DFT results

LaCu2BiO2Te2 in P4mm by SevenNet-l3i5 (machine-learned potential) => cell volume 164.2 Å³, number of formula units Z 1